Computed values

compound	space group	functional	cell volume [Å³]	number of formula units Z
Pt-Cu compound Pt3Cu	Cmmm	DFT (r2SCAN)	115.8	2
Ge3C	P-4m2	optB88-vdW	71.71	1